First-principles data

Task: estimate the r²SCAN result for Pb3ZrTi2O9 [Cm, No. 8].
Answer: shear modulus 39.9 GPa, Young's modulus 104 GPa, Poisson ratio 0.30, density 7.83 g/cm³, hydrostatic bulk modulus 60.9 GPa and universal anisotropy index 6.3

Task: estimate the r²SCAN+U result for LiMgBO3 [P-6].
Answer: shear modulus 31.7 GPa and Young's modulus 86.6 GPa

Task: estimate the r²SCAN result for Sc2NiPt3 [Cmmm, No. 65].
Answer: shear modulus 77.4 GPa, Young's modulus 203 GPa, Poisson ratio 0.31, density 13.1 g/cm³, hydrostatic bulk modulus 179 GPa and universal anisotropy index 0.28

Task: estimate the r²SCAN+rVV10 result for K10Cd4Si4S17 [R3c].
Answer: shear modulus 6 GPa and Young's modulus 17 GPa